{"formula": "KGaGeSeS3", "sg": "P1", "xc": "HSE06", "cell volume per atom [Å^3/atom]": 28.2}
{"formula": "BeSO4", "sg": "I-4", "xc": "r²SCAN", "refractive index n⊥ for polarisation normal to c": 1.528, "refractive index nc (E ∥ c)": 1.536}
{"formula": "monoclinic RbCr3S5", "sg": "C2/m, no. 12", "xc": "r²SCAN", "rms displacement u_rms of Rb along [100] at T = 298 K [Å]": 0.134, "RMS atomic displacement (Rb, b axis, 298 K) [Å]": 0.113, "rms thermal displacement of Rb atoms parallel to c at 298 K [Å]": 0.131, "rms displacement u_rms of Cr along [100] at T = 298 K [Å]": 0.080, "RMS atomic displacement (Cr, b axis, 298 K) [Å]": 0.071, "rms thermal displacement of Cr atoms parallel to c at 298 K [Å]": 0.076}
{"formula": "trigonal MgIr2Sn2", "sg": "P-3m1, no. 164", "xc": "optB86b-vdW", "calculated VBM–CBM gap [eV]": 0.00}
{"formula": "orthorhombic BaSrPbF6", "sg": "Imm2, no. 44", "case": "uniaxial [100] strain of +2%", "xc": "HSE06+BSE", "lowest direct exciton binding energy [eV]": 1.521, "lowest optically allowed excitonic transition energy [eV]": 5.160, "real part of the complex refractive index at 589 nm with excitonic effects": 1.715}
{"formula": "triclinic BiNiO(AsO4)", "sg": "P-1, no. 2", "case": "at 300 kelvin", "xc": "r2SCAN+U", "lattice thermal conductivity [W/(m·K)]": 4.9, "isotopically pure lattice thermal conductivity [W/(m·K)]": 4.9, "lattice thermal conductivity κL for 100 nm grains [W/(m·K)]": 3.0, "lattice thermal diffusivity [mm²/s]": 2.0, "isochoric heat capacity per unit volume [MJ/(m³ K)]": 2.41, "heat-capacity-weighted mean anharmonic linewidth relative to frequency (%)": 1.9}
{"formula": "Sr3CuPtO6", "sg": "C2/c", "case": "at 600 K", "xc": "r²SCAN", "Λ_median of heat-carrying phonons [nm]": 14, "κ-weighted median phonon speed [km/s]": 2.7, "median heat-carrier lifetime [ps]": 4.6}
{"formula": "rhombohedral calcium metagermanate", "sg": "R-3c, no. 167", "xc": "r²SCAN", "formation energy from the elements [eV/atom]": -2.46, "expt.": "CaGeO3 (triclinic, P-1): formation enthalpy -1285.3 kJ/mol (298 K)"}
{"formula": "tetragonal NaTa12Nb4W5TeSe", "sg": "P4/nmm, no. 129", "xc": "r²SCAN", "calculated VBM–CBM gap [eV]": 0.00}
{"formula": "tetragonal Sr3Mn2O6", "sg": "I4/mmm, no. 139", "xc": "r2SCAN+U", "shear elastic modulus [GPa]": 78.8, "Young modulus [GPa]": 196, "Poisson's ratio": 0.24, "calculated density [g/cm³]": 5.26, "incompressibility K [GPa]": 126, "universal anisotropy factor AU": 0.19}
{"formula": "triclinic In2TeSe", "sg": "P1, no. 1", "xc": "r2SCAN+D3(BJ)", "cell volume per atom [Å^3/atom]": 30.0}
{"formula": "cubic scandia", "sg": "Ia-3, no. 206", "case": "zirconium on the scandium site next to hydrogen at an interstitial site (Zr_Sc–H_i)", "xc": "r²SCAN", "charge-state transition level (0/+2) referenced to the VBM [eV]": 2.64, "charge-state transition level (-2/0) referenced to the VBM [eV]": 4.64}
{"formula": "hexagonal Sr2Au3In6", "sg": "P-62m, no. 189", "xc": "r²SCAN", "bulk elastic modulus [GPa]": 59}
{"formula": "monoclinic niobium oxide diiodide", "sg": "C2, no. 5", "case": "at 300 kelvin", "xc": "r2SCAN+rVV10", "lattice thermal conductivity along the a axis within a single 100 nm grain [W/(m·K)]": 0.95, "b-axis lattice thermal conductivity of a single 100 nm grain [W/(m·K)]": 14, "κL along c in a single 100 nm grain [W/(m·K)]": 6.8}
{"formula": "amorphous silicon phosphorus aluminum oxide (Si0.59P0.25Al0.16O2.045)", "xc": "r2SCAN+rVV10", "remark": "a learned potential made the glass", "k_min(300 K) in the Cahill-Pohl model [W/(m·K)]": 1.0, "Cahill-Pohl minimum thermal conductivity at high temperature [W/(m·K)]": 1.1, "vL [km/s]": 5.52, "transverse sound velocity [km/s]": 3.37}
{"formula": "tetragonal TiNiIr2", "sg": "P4/mmm, no. 123", "xc": "r²SCAN", "real relative permittivity (n² − k²) at 633 nm": 13, "imaginary permittivity ε″ at 633 nm": 42}